DFT results

formula & space group & method & cell volume V [Å³] & number of formula units Z & volume per atom [Å³] \\
\hline
LiMgGa2 & P42/mnm & r²SCAN & 290.4 & 4 & 18.15 \\